DFT results

HSE06 gives Sb on Si's site in amorphous Si4O5N2 (remark: this method missed its lab check in oxides; a learned potential made the glass; HSE06 spreads holes too much in silica) a standard deviation of the vertical +1 → 0 trap level above the valence band edge, taken over sites of 0.52 eV, a standard deviation of the vertical 0 → +1 trap level above the valence band edge, taken over sites of 0.48 eV and a standard deviation of the vertical 0 → -1 trap level above the valence band edge, taken over sites of 0.38 eV.